DFT results

CrS (space group P63/mmc) by HSEsol (remark: not the ground state) -> cell volume 64.78 Å³, number of atoms in the cell 4
Zr4As5 (space group P63/mmc) by DFT-r2SCAN -> cell volume (Z = 2) 393.3 Å³
rock salt MgS by r²SCAN+rVV10 -> cell volume (8 atoms) 139.8 Å³
La2Ni9Zn2Al6 (space group R-3m) by DFT-r2SCAN -> cell volume (hexagonal axes, 57 atoms) 810.0 Å³